Within HSE06, C₃HF₆KO₄S₂ (space group C2/c, No. 15) is found to have a calculated least direct gap of 6.65 eV and a calculated band gap with spin-orbit coupling of 6.58 eV.